Simulation summary

compound, symmetry, case, functional, result
Sr3Be5ZnAs6, P31m, -, r²SCANh, theoretical band-gap energy 1.31 eV
indium hafnium nitride (In3Hf6N4), "R3m, rhombohedral", -, DFT-r2SCAN, cohesive energy 6.19 eV/atom; DOS at the Fermi level 0.442 per eV per atom
Hg2 In3 S12 Sc1 Sn2, "Imm2, orthorhombic", (110)-oriented surface, r²SCAN+rVV10, surface energy σ 0.52 J/m2
C4H5N3S, "P-1, triclinic", -, DFT-HSE06, theoretical band-gap energy 4.89 eV